{"formula": "Sr₃VSi₂O₈", "sg": "P3̄m1", "xc": "r2SCAN+U and HSE06", "remark": "has imaginary modes", "ε_inf": 3.18, "n": 1.78, "birefringence magnitude": 0.029, "below-bandgap Fresnel reflectance": 0.079, "electronic polarizability [Å³ per formula unit]": 18.2, "maximum polar LO phonon wavenumber [cm⁻¹]": 1123}
{"formula": "Ca₆Se₅S", "sg": "C2/m", "xc": "r2SCAN and r2SCAN+rVV10", "ε_inf": 5.03, "ionic part of the relative permittivity": 5.78, "n": 2.24, "birefringence magnitude": 0.000, "below-bandgap Fresnel reflectance": 0.147, "electronic polarizability [Å³ per formula unit]": 41.5}
{"formula": "Ni₃(BO₃)₂ kotoite", "xc": "BLYP", "ε_inf": 6.24}
{"formula": "copper rhodium fluoride CuRhF₆", "sg": "R3̄", "xc": "HSE06", "ε_inf": 9.22, "n": 3.04, "birefringence magnitude": 0.354, "below-bandgap Fresnel reflectance": 0.254, "electronic polarizability [Å³ per formula unit]": 16.0}